{"formula": "NbVO4 (310) surface", "sg": "I41md, #109", "case": "top layer 2 O, then NbV, from the bulk band edges", "xc": "r2SCAN+U", "surface EA [eV]": 4.88}
{"formula": "NaCr3O8", "sg": "C2/m, #12", "xc": "r2SCAN+U", "ratio of bulk modulus to shear modulus": 1.46, "longitudinal elastic wave velocity (vl) [km/s]": 5.14, "transverse sound velocity [km/s]": 3.08, "average acoustic velocity [km/s]": 3.40, "Debye temperature θD [K]": 430, "glass limit of κ_lat [W/(m·K)]": 1.1}
{"formula": "L21 MnIr2Ga", "xc": "HSE12", "min. optical phonon freq. at Γ (imag. as negative) [cm^-1]": 156.6}
{"formula": "ytterbium dibromide (YbBr2)", "sg": "Pnnm, #58", "case": "(010) facet, 10.1 Å film", "xc": "PBEsol", "remark": "4f levels left out", "surface ionisation energy [eV]": 7.36}